Computed values

TaO2F in Imma; r2SCAN+rVV10; conventional cell volume (32 atoms): 471.7 Å³; volume per atom: 14.74 Å³
cubic Ca3NSb in Pm-3m; DFT-LDA; unit cell volume (Z = 1): 107.2 Å³